Computed values

At the DFT (PBEsol) level, Hf₂FeN in P6₃/mmc, No. 194 (remark: another spin order may be lower) shows a magnetic moment of 0.69 μB per formula unit.

According to r2SCAN+rVV10, Na₃SbSe₃ in P2₁3, No. 198 has a magnetic moment per formula unit of 0.00 μB.

According to DFT (r2SCAN), Ba₂PtRhO₆ in C2/m, No. 12 has a total magnetic moment of 1.0 μB per formula unit.

At the hybrid DFT (HSE06) level, Ti₂FeIr₂PdZnGa in I2₁2₁2₁, No. 24 (remark: another spin order may be lower) shows a magnetic moment of 1.82 μB/formula unit.